First-principles data

Compound, Symmetry, Case, Functional, Remark, Result
Cu3Ga3Se2Te4, Cc, -, DFT (r2SCAN), -, unit cell dimension a 20.36 angstrom; cell length b 8.340 angstrom; c-axis lattice parameter 7.184 angstrom; lattice angle β of the conventional cell 90.30 °
Ge₃Ta₅, I4/mcm, -, DFT (r2SCAN), -, bulk modulus B0 210 GPa
Ag₂BaSnSe₄(001)/ZnP₂(001) heterojunction, -, -, r²SCAN+rVV10 with HSE06 band edges, -, barrier height for holes going from Ag₂BaSnSe₄ to ZnP₂ 0.37 eV; barrier height for electrons going from ZnP₂ to Ag₂BaSnSe₄ -0.88 eV
Ir₃Mg₄Pt₄RhZn₄, P4̄3m, -, DFT (r2SCAN), -, cell volume per atom 14.3 A^3/atom
PSbSr₂Zn, Cmc2₁, -, r²SCAN+rVV10 and r²SCAN, signs depend on the cell's orientation, e15 component of the piezoelectric stress tensor -0.02 C/m²; e24 component of the piezoelectric stress tensor -0.17 C/m²; e31 component of the piezoelectric stress tensor 0.11 C/m²; e32 component of the piezoelectric stress tensor -0.23 C/m²; e33 component of the piezoelectric stress tensor 0.02 C/m²
ZnSnₓGe₁₋ₓP₂ (x = 0.75), I4̄2d, random alloy, DFT (r2SCAN), -, mixing enthalpy ΔH_mix 7.7 meV atom⁻¹; regular-solution coefficient of the mixing energy 0.165 eV per shared site; volumetric mass density 4.44 g/cm³; volume in excess of the Vegard's law prediction 0.1 %
C10H7Br2NO3S, P-1, -, r²SCAN+rVV10, -, conduction-band effective mass 6.50 m_e
GeNRhSr, P4/nmm, -, DFT (r2SCAN), -, CIELAB lightness L* 69; CIELAB red-green coordinate a* 2; CIELAB b* 9; C* value in CIELAB color space 10